Calculated properties

Task: estimate the DFT (r2SCAN) result for AgLiCdSiSe4 (I-4).
Answer: unit cell volume 395.9 Å³ and number of formula units Z 2

Q: What does DFT (r2SCAN) give for Ti6ON (P-31c)?
A: The unit cell volume (Z = 2) is 217.6 Å³.

Q: What does rVV10 give for ScSbSeTe2 (C2/m, No. 12)?
A: The cell volume (20 atoms) is 618.1 Å³.

Task: estimate the DFT (PBEsol) result for RbKMgCl4 (I4mm, No. 107).
Answer: unit cell volume (Z = 2) 385.6 Å³

Q: What does DFT (r2SCAN) give for Nb2VW3 (P4/mmm, No. 123)?
A: The unit-cell volume (6 atoms) is 96.18 Å³ and the volume per atom is 16.03 Å³.

Task: estimate the PET-OMat-S (machine-learned potential) result for Ta2IrAl3 (P63/mmc, No. 194).
Answer: unit cell volume (12 atoms) 185.8 Å³

Q: What does DFT (r2SCAN) give for MnRh3 (Pm-3m)?
A: The cell volume (Z = 1) is 54.88 Å³ and the volume per atom is 13.72 Å³.

Q: What does r²SCAN+U+rVV10 give for Cr3SeI6Br (P3m1, No. 156)?
A: The volume of the conventional unit cell is 336.8 Å³ and the number of formula units Z is 1.